Simulation summary

CrSbSe4 [C2/m], at 600 K by r²SCAN+rVV10 (remark: metallic, and in good metals electrons carry most of the heat; the lattice part leaves out scattering by electrons, so may be too high) => lattice component of thermal conductivity (κ_l) 5.5 W/(m K), lattice thermal conductivity κ_pure of isotopically pure material 5.5 W/(m K), phonon thermal conductivity for a grain size of 100 nm 3.7 W/(m K), phonon thermal diffusivity 3.2 mm²/s, C_V 1.71 MJ/(m³ K), mode-heat-capacity-weighted average anharmonic linewidth as a percentage of frequency 1.8
RuCoSr2O6 [C2/m, No. 12], at 600 K by r²SCAN+U => lattice component of thermal conductivity (κ_l) 2.4 W/(m K), lattice thermal conductivity κ_pure of isotopically pure material 2.4 W/(m K), phonon thermal conductivity for a grain size of 100 nm 2.2 W/(m K), phonon thermal diffusivity 0.73 mm²/s, C_V 3.26 MJ/(m³ K), mode-heat-capacity-weighted average anharmonic linewidth as a percentage of frequency 6.3
MnCrTi(PO4)3 [R3c], at 300 K by r²SCAN+U => lattice thermal conductivity (κ_l) along [100] 3.0 W/(m K), κ_L along b 3.0 W/(m K), lattice thermal conductivity κ_l in the c direction 2.9 W/(m K)
NiBiIO6 [P-31c, No. 163], at 600 K by r2SCAN => lattice component of thermal conductivity (κ_l) 2.5 W/(m K), lattice thermal conductivity κ_pure of isotopically pure material 2.5 W/(m K), phonon thermal conductivity for a grain size of 100 nm 2.2 W/(m K), phonon thermal diffusivity 0.85 mm²/s, C_V 2.99 MJ/(m³ K), mode-heat-capacity-weighted average anharmonic linewidth as a percentage of frequency 3.4